First-principles data

When BaNb2O6 [C2/m] (-0.8% uniaxial strain along [001]) is calculated with PBEsol, the softest optical mode frequency at q = 0 (negative if unstable) is 82.82 cm^-1.
We ran PBEsol on CrFe$_{2}$Pd$_{2}$ [I4/mmm, tetragonal] (remark: doubtful) and found that its softest optical mode frequency at q = 0 (negative if unstable) is 100.8 cm^-1.
When B2 cobalt aluminide (sheared by +2.4% between the [110] and [001] axes) is calculated with PET-MAD-S 1.6 (machine-learned potential), the softest optical mode frequency at q = 0 (negative if unstable) is 338.1 cm^-1.
When BiSBr [P21/m] is calculated with HSE06+D3, the softest optical mode frequency at q = 0 (negative if unstable) is 33.25 cm^-1.